Computed values

Calculations on Ti3Sn [Pm-3m, no. 221] with DFT (PBEsol) yield a cell volume V of 71.04 Å³ and a number of atoms in the cell of 4. Calculations on Sr2LaTaO6 [P21/c, no. 14] with DFT (r2SCAN) yield a cell volume (Z = 2) of 301.2 Å³. Calculations on Fe6Al2O [Fm-3m, no. 225] with PET-OMat-S (machine-learned potential) yield a conventional cell volume (Z = 4) of 508.8 Å³. With SevenNet-l3i5 (machine-learned potential), we obtain for SrPdGe3 [Fmm2, no. 42] a unit cell volume (20 atoms) of 426.3 Å³. With DFT (PBEsol), we obtain for Ca2Co2CuO5 [Amm2, no. 38] (remark: doubtful) a volume of the unit cell of 227.0 Å³ and a number of formula units Z of 2. With TM, we obtain for Sr3OTe2 [P-3m1, no. 164] a cell volume V (6 atoms) of 175.4 Å³. Calculations on Ti3Pt3GeSi2 [P-62m] with DFT (r2SCAN) yield a conventional cell volume (Z = 1) of 136.7 Å³. Calculations on Ba2Pt3Ga5 [Ibam] with DFT (r2SCAN) yield a conventional cell volume of 843.6 Å³ and a number of formula units Z of 4. With DFT (r2SCAN), we obtain for Ta7Ni18Pd3 [C2/m, no. 12] a cell volume of 700.0 Å³ and a number of formula units Z of 2. Calculations on HfTaMo2C4 [Cmmm] with DFT (r2SCAN) yield a unit cell volume of 176.3 Å³ and a number of atoms in the cell of 16. Calculations on orthorhombic Bi2Se3 with DFT (PBEsol) yield a unit cell volume (Z = 4) of 547.4 Å³. With DFT (PBEsol), we obtain for Ag2GeSSe2 [Imm2] a volume of the conventional unit cell of 284.2 Å³ and a number of formula units Z of 2. With DFT (LDA), we obtain for MgAgSb [F-43m] a cell volume V of 261.0 Å³, a number of atoms in the cell of 12 and a volume per atom of 21.75 Å³. With SevenNet-l3i5 (machine-learned potential), we obtain for Sr2PbTiO6 [I4/m] a conventional cell volume of 274.3 Å³ and a number of formula units Z of 2. Calculations on In2GaAlN4 [P3m1, no. 156] with PET-OMat-S (machine-learned potential) yield a unit cell volume of 108.6 Å³ and a number of formula units Z of 1. With HSEsol, we obtain for Mn3Ge [Pm-3n, no. 223] (remark: doubtful) a cell volume V (Z = 2) of 124.2 Å³.